half-Heusler ZrNiSn in F-43m, As on Sn's site by HSE06 (remark: further charges may be stable) -> (+/0) level relative to the valence band maximum 0.57 eV, (+/0) level's depth below the conduction band minimum 0.01 eV
LiTlNd2Mo4O16 in C2/c, interstitial H by r2SCAN with HSE06 band edges (remark: 4f levels left out) -> (+/0) level relative to the valence band maximum 2.54 eV, (+/0) level's depth below the conduction band minimum 1.27 eV, (0/−) level relative to the valence band maximum 3.73 eV
chalcopyrite BeSnAs2, hydrogen interstitial defect by r2SCAN with HSE06 band edges -> (+/−) level relative to the valence band maximum 0.83 eV, (+/−) level's depth below the conduction band minimum 0.50 eV
tungsten dinitride (WN2) in Fd-3m, lithium interstitial defect by HSE06 -> (+/0) level relative to the valence band maximum 1.38 eV, (+/0) level's depth below the conduction band minimum 0.00 eV
Mg2TaN3 in C2/m, tantalum-on-magnesium antisite, 2d site at (0, 0.5, 0.5) by r2SCAN with HSE06 band edges (remark: further charges may be stable) -> (3+/2+) level relative to the valence band maximum 2.11 eV, (3+/2+) level's depth below the conduction band minimum 0.02 eV, (2+/+) level relative to the valence band maximum 2.12 eV, (2+/+) level's depth below the conduction band minimum 0.01 eV, (+/0) level relative to the valence band maximum 2.13 eV, (+/0) level's depth below the conduction band minimum 0.00 eV
orthorhombic zinc silicon nitride in Pna21, missing zinc atom by HSE06 (remark: further charges may be stable) -> (−/2−) level relative to the valence band maximum 1.58 eV, (−/2−) level's depth below the conduction band minimum 3.26 eV
AgCuGa2Se4 in I-4, interstitial Se by r2SCAN with HSE06 band edges -> (+/0) level relative to the valence band maximum 0.27 eV, (+/0) level's depth below the conduction band minimum 1.03 eV
ferroelectric orthorhombic hafnium dioxide, carbon atom occupying a hafnium lattice site by r2SCAN with HSE06 band edges (remark: further charges may be stable) -> (2−/3−) level relative to the valence band maximum 4.76 eV, (2−/3−) level's depth below the conduction band minimum 1.33 eV, (3−/4−) level relative to the valence band maximum 5.19 eV, (3−/4−) level's depth below the conduction band minimum 0.90 eV
Ba2NdSbO6 in R-3, Sb vacancy by r2SCAN with HSE06 band edges (remark: further charges may be stable; 4f levels left out) -> (3+/+) level relative to the valence band maximum 1.67 eV, (3+/+) level's depth below the conduction band minimum 4.06 eV, (+/−) level relative to the valence band maximum 2.05 eV, (+/−) level's depth below the conduction band minimum 3.67 eV, (−/3−) level relative to the valence band maximum 2.48 eV, (−/3−) level's depth below the conduction band minimum 3.24 eV
Mg2HgZnSe4 in I-42m, iron atom occupying a magnesium lattice site by HSE06 -> (+/0) level relative to the valence band maximum 0.62 eV, (+/0) level's depth below the conduction band minimum 1.52 eV
Sr2YAg5S6 in C2/m, missing silver atom, 4i site at (0.35, 0, 0.04) by r2SCAN with HSE06 band edges -> (0/−) level relative to the valence band maximum 0.06 eV, (0/−) level's depth below the conduction band minimum 2.23 eV
BaInGaF6 in P3m1, barium-on-indium antisite by HSE06 -> (+/−) level relative to the valence band maximum 3.34 eV, (+/−) level's depth below the conduction band minimum 1.47 eV
P2TeS6 in R3, missing sulfur atom, Wyckoff position 9b at (0, 0.68, 0.14) by HSE06 (remark: further charges may be stable; From another starting structure this defect rearranged the whole cell, so a lower form exists, its energies are upper limits, and its levels may be wrong) -> (2+/0) level relative to the valence band maximum 0.33 eV, (2+/0) level's depth below the conduction band minimum 1.66 eV, (0/2−) level relative to the valence band maximum 1.04 eV, (0/2−) level's depth below the conduction band minimum 0.95 eV
ScSbTe3 in Pnma, Sn on Sb's site by DD-RSH-CAM -> (0/−) level relative to the valence band maximum 0.01 eV, (0/−) level's depth below the conduction band minimum 1.15 eV
Sc2S3 in P-1, interstitial Li by r2SCAN with HSE06 band edges -> (+/0) level relative to the valence band maximum 2.19 eV, (+/0) level's depth below the conduction band minimum 0.04 eV
SiAsTe3 in R-3, antimony atom occupying a tellurium lattice site by r2SCAN+rVV10 with HSE06 band edges -> (0/−) level relative to the valence band maximum 0.01 eV, (0/−) level's depth below the conduction band minimum 1.02 eV
diamond cubic elemental silicon in Fd-3m, indium on a lattice site paired with a cobalt interstitial defect by HSE06 (remark: at or just beyond a band edge in HSE06) -> (+/0) level relative to the valence band maximum 0.00 eV, (+/0) level's depth below the conduction band minimum 1.15 eV
MgZnO2 in R-3m, fluorine atom occupying an oxygen lattice site by HSE06 -> (+/0) level relative to the valence band maximum 4.45 eV, (+/0) level's depth below the conduction band minimum 0.02 eV
In7GaP8 in F-43m, manganese atom occupying a gallium lattice site by r2SCAN+rVV10 with HSE06 band edges -> (0/−) level relative to the valence band maximum 0.18 eV, (0/−) level's depth below the conduction band minimum 1.22 eV
Bi2S6O21 in P-1, chlorine atom occupying an oxygen lattice site, 2i site at (0.23, 0.7, 0.03) by r2SCAN with HSE06 band edges -> (+/−) level relative to the valence band maximum 3.13 eV, (+/−) level's depth below the conduction band minimum 2.83 eV
BaZn2Si2O7 in Cmcm, nitrogen atom occupying an oxygen lattice site, on the 8g position, fractional coordinates 0.19, 0.97, 0.25 by r2SCAN with HSE06 band edges -> (+/0) level relative to the valence band maximum 0.85 eV, (+/0) level's depth below the conduction band minimum 4.42 eV, (0/−) level relative to the valence band maximum 2.44 eV, (0/−) level's depth below the conduction band minimum 2.83 eV
dibarium silicide (Ba2Si) in Pnma, barium self-interstitial by r2SCAN with HSE06 band edges (remark: further charges may be stable) -> (2+/+) level relative to the valence band maximum 0.29 eV, (2+/+) level's depth below the conduction band minimum 0.01 eV, (+/0) level relative to the valence band maximum 0.30 eV, (+/0) level's depth below the conduction band minimum 0.00 eV
monoclinic zirconium oxide in P21/c, aluminum atom occupying a zirconium lattice site paired with a carbon atom occupying an oxygen lattice site by PBE0 -> (3+/2+) level relative to the valence band maximum 3.51 eV, (2+/+) level relative to the valence band maximum 3.68 eV, (+/3−) level relative to the valence band maximum 4.00 eV
lithium scandium oxide (LiScO2) in I41/amd, missing oxygen atom by r2SCAN with HSE06 band edges (remark: further charges may be stable) -> (2+/+) level relative to the valence band maximum 3.24 eV, (2+/+) level's depth below the conduction band minimum 2.52 eV, (+/0) level relative to the valence band maximum 4.28 eV, (+/0) level's depth below the conduction band minimum 1.47 eV